First-principles data

NiGe2 (Cmce) was studied in DFT (r2SCAN), where its elastic constant (C11) equals 211 GPa, its elastic constant (C12) equals 70.3 GPa, its elastic constant (C13) equals 70.1 GPa, its elastic constant (C22) equals 231 GPa, its elastic constant (C23) equals 82.5 GPa and its elastic constant (C33) equals 234 GPa.

Within DFT (r2SCAN), TbCoSn2 (P-1) is found to have an elastic constant (C24) of -2.0 GPa, an elastic constant (C25) of 0.9 GPa, an elastic constant (C26) of 2.8 GPa, an elastic constant (C34) of -10.8 GPa, an elastic constant (C35) of 0.0 GPa and an elastic constant (C36) of 1.4 GPa.

Within DFT (r2SCAN), RhZn$_2$ (No. 63) is found to have an elastic constant (C44) of 55.7 GPa, an elastic constant (C55) of 100 GPa and an elastic constant (C66) of 75.3 GPa.

Within r2SCAN+U, triplite-type Co$_2$(PO$_4$)F (No. 15) is found to have an elastic constant (C44) of 57.1 GPa, an elastic constant (C55) of 52.3 GPa, an elastic constant (C66) of 43.1 GPa, an elastic constant (C15) of -4.6 GPa, an elastic constant (C25) of -9.7 GPa and an elastic constant (C35) of 9.1 GPa.

Y4BiPTe2 (P2/m) was studied in r2SCAN+rVV10, where its elastic constant (C46) equals 20.5 GPa.

Y$_2$AgO$_2$ (No. 139) was studied in DFT (r2SCAN), where its elastic constant (C11) equals 154 GPa, its elastic constant (C12) equals 72.5 GPa, its elastic constant (C13) equals 44.4 GPa, its elastic constant (C33) equals 128 GPa, its elastic constant (C44) equals 18.9 GPa and its elastic constant (C66) equals 82.6 GPa.

LaRu$_3$Si$_2$ (No. 191) was studied in DFT (r2SCAN), where its elastic constant (C11) equals 313 GPa, its elastic constant (C12) equals 95.1 GPa, its elastic constant (C13) equals 128 GPa, its elastic constant (C33) equals 325 GPa and its elastic constant (C44) equals 119 GPa.

Within r2SCAN+rVV10, vanadium oxytrifluoride (No. 14) is found to have an elastic constant (C46) of 1.0 GPa.

sodium peroxide (No. 189) was studied in DFT (r2SCAN), where its elastic constant (C11) equals 109 GPa, its elastic constant (C12) equals 38.1 GPa, its elastic constant (C13) equals 27.0 GPa, its elastic constant (C33) equals 115 GPa and its elastic constant (C44) equals 30.8 GPa.

TiV$_5$C$_4$ (No. 12) was studied in DFT (r2SCAN), where its elastic constant (C46) equals -42.7 GPa.

Y$_2$Au$_2$Bi (No. 127) was studied in r2SCAN+rVV10, where its elastic constant (C11) equals 117 GPa, its elastic constant (C12) equals 77.0 GPa, its elastic constant (C13) equals 74.6 GPa, its elastic constant (C33) equals 113 GPa, its elastic constant (C44) equals 31.8 GPa and its elastic constant (C66) equals 36.8 GPa.

Within DFT (r2SCAN), MnAl (Pmma) is found to have an elastic constant (C44) of 70.7 GPa, an elastic constant (C55) of 42.9 GPa and an elastic constant (C66) of 110 GPa.

Within r2SCAN+rVV10, Sn$_3$Te$_2$Se (No. 15) is found to have an elastic constant (C11) of 87.6 GPa, an elastic constant (C12) of 21.9 GPa, an elastic constant (C13) of 35.6 GPa, an elastic constant (C22) of 84.3 GPa, an elastic constant (C23) of 36.9 GPa and an elastic constant (C33) of 72.8 GPa.

AgCuTiTe$_3$ (No. 12) was studied in r2SCAN+rVV10, where its elastic constant (C44) equals 33.1 GPa, its elastic constant (C55) equals 22.8 GPa, its elastic constant (C66) equals 11.1 GPa, its elastic constant (C15) equals 10.2 GPa, its elastic constant (C25) equals 8.1 GPa and its elastic constant (C35) equals 8.2 GPa.

Zr$_2$Ni$_2$GaBi (No. 122) was studied in DFT (r2SCAN), where its elastic constant (C11) equals 239 GPa, its elastic constant (C12) equals 73.1 GPa, its elastic constant (C13) equals 70.8 GPa, its elastic constant (C33) equals 235 GPa, its elastic constant (C44) equals 68.9 GPa and its elastic constant (C66) equals 69.9 GPa.

Ba$_3$SrSi$_2$ (No. 26) was studied in DFT (r2SCAN), where its elastic constant (C44) equals 13.7 GPa, its elastic constant (C55) equals 18.3 GPa and its elastic constant (C66) equals 7.9 GPa.

Within DFT (r2SCAN), NiZr$_2$N$_2$ (No. 139) is found to have an elastic constant (C11) of 418 GPa, an elastic constant (C12) of 173 GPa, an elastic constant (C13) of 134 GPa, an elastic constant (C33) of 446 GPa, an elastic constant (C44) of 114 GPa and an elastic constant (C66) of 203 GPa.

Ni$_2$PdAs (No. 63) was studied in DFT (r2SCAN), where its elastic constant (C44) equals 25.6 GPa, its elastic constant (C55) equals 79.0 GPa and its elastic constant (C66) equals 56.5 GPa.

Y$_4$GeSe$_2$S (No. 10) was studied in DFT (r2SCAN), where its elastic constant (C11) equals 146 GPa, its elastic constant (C12) equals 40.2 GPa, its elastic constant (C13) equals 54.8 GPa, its elastic constant (C22) equals 147 GPa, its elastic constant (C23) equals 55.3 GPa and its elastic constant (C33) equals 129 GPa.

Ca2Ni3RhSn4 (P-4m2) was studied in DFT (r2SCAN), where its elastic constant (C11) equals 131 GPa, its elastic constant (C12) equals 51.3 GPa, its elastic constant (C13) equals 82.7 GPa, its elastic constant (C33) equals 130 GPa, its elastic constant (C44) equals 29.7 GPa and its elastic constant (C66) equals 32.4 GPa.

Rh$_6$In$_2$Sn$_3$B$_2$ (No. 189) was studied in DFT (r2SCAN), where its elastic constant (C11) equals 249 GPa, its elastic constant (C12) equals 116 GPa, its elastic constant (C13) equals 91.1 GPa, its elastic constant (C33) equals 346 GPa and its elastic constant (C44) equals 69.3 GPa.

Within DFT (r2SCAN), NiCu$_3$ (No. 62) is found to have an elastic constant (C11) of 278 GPa, an elastic constant (C12) of 110 GPa, an elastic constant (C13) of 155 GPa, an elastic constant (C22) of 314 GPa, an elastic constant (C23) of 109 GPa and an elastic constant (C33) of 274 GPa.

Within DFT (r2SCAN), Na3NpO4 (Fmmm) is found to have an elastic constant (C44) of 46.4 GPa, an elastic constant (C55) of 51.0 GPa and an elastic constant (C66) of 25.5 GPa.

Within DFT (r2SCAN), Rh$_4$Sn$_3$Bi (No. 6) is found to have an elastic constant (C46) of -1.7 GPa.

Within r2SCAN+U, FeGa$_2$(PO$_4$)$_3$ (No. 5) is found to have an elastic constant (C46) of -5.4 GPa.

C$_{22}$H$_{18}$Ag$_4$N$_4$O$_8$ (No. 2) was studied in r2SCAN+rVV10, where its elastic constant (C45) equals 1.1 GPa, its elastic constant (C46) equals 1.0 GPa and its elastic constant (C56) equals 0.7 GPa.

ErCoGa$_5$ (No. 123) was studied in DFT (r2SCAN), where its elastic constant (C11) equals 196 GPa, its elastic constant (C12) equals 40.2 GPa, its elastic constant (C13) equals 57.8 GPa, its elastic constant (C33) equals 191 GPa, its elastic constant (C44) equals 59.2 GPa and its elastic constant (C66) equals 54.4 GPa.

Ca2Cu2Ga (Immm) was studied in DFT (r2SCAN), where its elastic constant (C11) equals 105 GPa, its elastic constant (C12) equals 56.9 GPa, its elastic constant (C13) equals 28.5 GPa, its elastic constant (C22) equals 90.3 GPa, its elastic constant (C23) equals 26.6 GPa and its elastic constant (C33) equals 86.5 GPa.

Within DFT (r2SCAN), Sr$_2$InGa$_3$ (No. 8) is found to have an elastic constant (C44) of 37.0 GPa, an elastic constant (C55) of 25.9 GPa, an elastic constant (C66) of 37.5 GPa, an elastic constant (C15) of -5.1 GPa, an elastic constant (C25) of 5.7 GPa and an elastic constant (C35) of -0.8 GPa.

Within DFT (r2SCAN), Nb$_6$WPd (No. 139) is found to have an elastic constant (C11) of 291 GPa, an elastic constant (C12) of 164 GPa, an elastic constant (C13) of 148 GPa, an elastic constant (C33) of 286 GPa, an elastic constant (C44) of 61.8 GPa and an elastic constant (C66) of 56.2 GPa.

Li$_4$P$_4$O$_8$N$_4$H$_4$·4H$_2$O (No. 2) was studied in DFT (r2SCAN), where its elastic constant (C45) equals -2.6 GPa, its elastic constant (C46) equals -0.7 GPa and its elastic constant (C56) equals 2.4 GPa.

Y4HfN5 (I4) was studied in DFT (r2SCAN), where its elastic constant (C11) equals 380 GPa, its elastic constant (C12) equals 93.4 GPa, its elastic constant (C13) equals 87.5 GPa, its elastic constant (C33) equals 331 GPa, its elastic constant (C44) equals 137 GPa and its elastic constant (C66) equals 143 GPa.